First-principles data

[r²SCAN] HgLiPS₄ (space group I4̄, no. 82): zz component of the Li electric-field-gradient tensor in its principal axis system = 0.02 ×10²¹ V/m², Li-site field-gradient asymmetry parameter = 0.00, modulus of the lithium nuclear quadrupole coupling e²Qq/h = 0.020 MHz, highest-frequency Li NQR line = 0.010 MHz, zz component of the P electric-field-gradient tensor in its principal axis system = 0.31 ×10²¹ V/m², P-site field-gradient asymmetry parameter = 0.00